DFT results

## Al3RhNi2Zr3 in P-62m, No. 189
r2SCAN results
density: 6.48 g/cm³
cohesive energy: 5.47 eV/atom
states at Fermi level: 0.574 per eV per atom

## Gd8O5N4H2 in R-3m, No. 166
r2SCAN results
density: 8.39 g/cm³
energy above competing phases: 65 meV/atom
cohesive energy: 6.12 eV/atom

## HfCa2O4 in Pbam, No. 55
r2SCAN results
density: 5.84 g/cm³
energy above competing phases: 3 meV/atom
cohesive energy: 6.65 eV/atom

## InOsLa6Ge in Immm, No. 71
r2SCAN results
density: 7.07 g/cm³
cohesive energy: 4.68 eV/atom
states at Fermi level: 0.85 per eV per atom

## AlMgB in F-43m, No. 216
r2SCAN results
density: 2.50 g/cm³
energy above competing phases: 124 meV/atom
cohesive energy: 3.81 eV/atom
states at Fermi level: 0.03 per eV per atom

## Rh2RuCaB2 in Cmmm, No. 65
r2SCAN results
density: 7.83 g/cm³
energy above competing phases: 5 meV/atom
cohesive energy: 5.85 eV/atom
states at Fermi level: 0.23 per eV per atom

## CrO(OH) in P213
r²SCAN+rVV10 results
density: 4.77 g/cm³
energy above competing phases: 89 meV/atom
cohesive energy: 4.84 eV/atom
expt.: CrO(OH) (bracewellite, Pnma): density 4.47 g/cm³ (single crystal)

## Ba2ScHO3 in P4/nmm
r²SCAN+rVV10 results
density: 5.20 g/cm³
energy above competing phases: -19 meV/atom
cohesive energy: 5.66 eV/atom